Q: What does r2SCAN+rVV10 give for SnFrSb in P6_3mc?
A: The m*_DOS (electrons) is 0.19 m_0, the electron effective density of states (Nc) at 300 K is 2.1e+18 cm⁻³, the ΔE to next CB is 0.45 eV, the hole effective mass is 0.21 m_0, the density of states effective mass of holes is 0.68 m_0 and the N_V (300 K) is 1.4e+19 cm⁻³.

Q: What does DFT-r2SCAN give for RbK(OH)2 in I4/m?
A: The m*_DOS (electrons) is 0.43 m_0, the electron effective density of states (Nc) at 300 K is 7.1e+18 cm⁻³, the ΔE to next CB is 1.89 eV, the hole effective mass is 13 m_0, the density of states effective mass of holes is 13 m_0 and the N_V (300 K) is 1.2e+21 cm⁻³.

Task: estimate the r2SCAN+U result for FeSrO2Cl in C2/m.
Answer: m*_DOS (electrons) 14 m_0, electron effective density of states (Nc) at 300 K 1.4e+21 cm⁻³, E(next same-spin CB) − E(lowest CB) 0.01 eV, hole effective mass 27 m_0, density of states effective mass of holes 13 m_0 and N_V (300 K) 1.2e+21 cm⁻³

Q: What does DFT-r2SCAN give for GaBiSr2O6 in I4/m?
A: The m*_DOS (electrons) is 0.34 m_0, the electron effective density of states (Nc) at 300 K is 5e+18 cm⁻³, the hole effective mass is 2.2 m_0, the density of states effective mass of holes is 9.3 m_0, the N_V (300 K) is 7.1e+20 cm⁻³ and the energy separation between the two highest valence bands is 0.00 eV.